DFT results

| Crystal | Space group | System | Functional | Remark | Result |
|---|---|---|---|---|---|
| Sr₂Ni(PO₄)₂ | P2₁/c | - | r²SCAN+U | - | minimum phosphorus–oxygen bond distance d_min 1.52 Å; minimum nickel–oxygen bond distance d_min 2.01 Å; minimum strontium–oxygen bond distance d_min 2.44 Å |
| Mg₇Ga₃ | C2/m | - | r²SCAN | - | intensity reflection coefficient at 450 nm 81 %; intensity reflection coefficient at 550 nm 80 %; intensity reflection coefficient at 633 nm 78 %; intensity reflection coefficient at 650 nm 77 % |
| SnB4S7 | Pmn21 | - | r²SCAN | - | main component Vzz of the EFG tensor at Sn -9.63 ×10²¹ V/m²; asymmetry parameter of the electric field gradient at Sn 0.28 |
| CuZn(110) on NiGe(011) | - | - | r²SCAN+rVV10 | - | W_sep 2.37 J/m2; work of adhesion (lesser of the work of separation and twice the metal surface energy) 2.37 J/m2; contact angle θ 62 deg; film–substrate separation 1.78 Å |
| NbGe₂/N-terminated diamond(110) | - | - | r²SCAN | - | areal energy density of the interface 5.54 J/m2 |
| Pu(BH₄)₂ | R3̄m | - | r²SCAN | without LO-TO splitting | highest phonon wavenumber at q = 0 (without LO–TO splitting) 2536 1/cm |
| Ra₂TeF₂ | I4/mmm | - | r²SCAN+rVV10 | - | conduction-band effective mass 0.70 m_e |
| Sr₂CaPt₂ | Immm | - | r²SCAN | - | ħω_p 3.30 eV; root-mean-square Fermi velocity 5.75 ×10⁵ m/s; product of electrical resistivity ρ and carrier mean free path λ 26.9 ×10⁻¹⁶ Ω m²; smallest principal plasma frequency 2.74 eV; maximum plasma frequency 4.09 eV; resistivity scaling figure of merit ρλ for the best axis 17.7 ×10⁻¹⁶ Ω m² |
| Tl₃OBr | P6₃/mmc | - | r²SCAN+rVV10 | - | mean Tl Bader volume 28.1 Å³; mean O Bader volume 13.2 Å³; mean Br Bader volume 35.1 Å³ |
| Sc₂Ti₂O₇(010) surface | C2/m | outermost layer Sc, subsurface 2 O | r²SCAN | - | specific surface energy 1.36 J/m2 |
| NbZnGa | Amm2 | - | r²SCAN | - | ħω_p 2.72 eV; root-mean-square Fermi velocity 4.30 ×10⁵ m/s; product of electrical resistivity ρ and carrier mean free path λ 30.0 ×10⁻¹⁶ Ω m²; smallest principal plasma frequency 2.44 eV; maximum plasma frequency 3.21 eV; resistivity scaling figure of merit ρλ for the best axis 23.5 ×10⁻¹⁶ Ω m² |
| hafnium triselenide(001) surface | P2₁/m | outermost layer 2 Se, subsurface Hf, from the bulk band edges | r²SCAN+rVV10 | - | E_vac − E_CBM 5.05 eV |